formula	symmetry	functional	result
orthorhombic Zr$_{3}$Pt$_{3}$ZnAl$_{2}$	Amm2	r²SCAN	energy above the convex hull 0.0 meV/atom; E$_{coh}$ per atom 5.82 eV per atom; DOS(E$_{F}$) 0.51 per eV per atom; bare Sommerfeld coefficient 10.80 mJ/(mol K²); theoretical density 10.25 g cm⁻³; ΔH$_{f}$ (incl. SOC) -1.070 eV per atom
orthorhombic Sc$_{4}$C$_{2}$S	Cmcm	r²SCAN	energy above the convex hull 52 meV/atom; E$_{coh}$ per atom 5.99 eV per atom; DOS(E$_{F}$) 0.36 per eV per atom; bare Sommerfeld coefficient 5.88 mJ/(mol K²); theoretical density 3.61 g cm⁻³
triclinic RhInGa$_{3}$	P1	r²SCAN	energy above the convex hull 60 meV/atom; E$_{coh}$ per atom 3.57 eV per atom; DOS(E$_{F}$) 0.30 per eV per atom; bare Sommerfeld coefficient 3.55 mJ/(mol K²); theoretical density 7.31 g cm⁻³
monoclinic Yb$_{2}$ScSbO$_{6}$	P2$_{1}$/c	r²SCAN	energy above the convex hull 168 meV/atom; E$_{coh}$ per atom 5.68 eV per atom; DOS(E$_{F}$) 0.44 per eV per atom; bare Sommerfeld coefficient 10.3 mJ/(mol K²); theoretical density 8.16 g cm⁻³; ΔH$_{f}$ (incl. SOC) -2.910 eV per atom
CaZnSn	P63/mmc	r²SCAN	energy above the convex hull 24 meV/atom; E$_{coh}$ per atom 2.84 eV per atom; DOS(E$_{F}$) 0.09 per eV per atom; bare Sommerfeld coefficient 0.66 mJ/(mol K²); theoretical density 4.95 g cm⁻³; ΔH$_{f}$ (incl. SOC) -0.568 eV per atom
hexagonal LaAg$_{3}$	P6$_{3}$/mmc	r²SCAN	energy above the convex hull 76 meV/atom; E$_{coh}$ per atom 3.33 eV per atom; DOS(E$_{F}$) 0.56 per eV per atom; bare Sommerfeld coefficient 5.28 mJ/(mol K²); theoretical density 8.26 g cm⁻³
monoclinic La$_{3}$RuSi$_{3}$	C2/m	r²SCAN	energy above the convex hull 44 meV/atom; E$_{coh}$ per atom 5.37 eV per atom; DOS(E$_{F}$) 0.42 per eV per atom; bare Sommerfeld coefficient 6.93 mJ/(mol K²); theoretical density 6.01 g cm⁻³
tetragonal K$_{3}$Ag$_{2}$F$_{6}$	I4/mmm	r²SCAN	energy above the convex hull 37 meV/atom; E$_{coh}$ per atom 3.41 eV per atom; DOS(E$_{F}$) 0.18 per eV per atom; bare Sommerfeld coefficient 4.7 mJ/(mol K²); theoretical density 3.84 g cm⁻³
orthorhombic NbPtAu	Cmcm	r²SCAN	energy above the convex hull 96 meV/atom; E$_{coh}$ per atom 5.57 eV per atom; DOS(E$_{F}$) 0.60 per eV per atom; bare Sommerfeld coefficient 4.23 mJ/(mol K²); theoretical density 16.06 g cm⁻³; ΔH$_{f}$ (incl. SOC) -0.388 eV per atom
tetragonal Zr$_{2}$Pd$_{3}$	I4/mmm	r²SCAN	energy above the convex hull 25 meV/atom; E$_{coh}$ per atom 5.47 eV per atom; DOS(E$_{F}$) 0.59 per eV per atom; bare Sommerfeld coefficient 6.95 mJ/(mol K²); theoretical density 9.36 g cm⁻³
tetragonal Cu$_{15}$Zn$_{4}$Ge	P4/mmm	r²SCAN	energy above the convex hull 7 meV/atom; E$_{coh}$ per atom 3.46 eV per atom; DOS(E$_{F}$) 0.29 per eV per atom; bare Sommerfeld coefficient 13.8 mJ/(mol K²); theoretical density 8.91 g cm⁻³
orthorhombic ScHf$_{2}$NiCu$_{2}$Al$_{3}$	Amm2	r²SCAN	energy above the convex hull 9 meV/atom; E$_{coh}$ per atom 4.98 eV per atom; DOS(E$_{F}$) 0.51 per eV per atom; bare Sommerfeld coefficient 10.71 mJ/(mol K²); theoretical density 7.73 g cm⁻³; ΔH$_{f}$ (incl. SOC) -0.540 eV per atom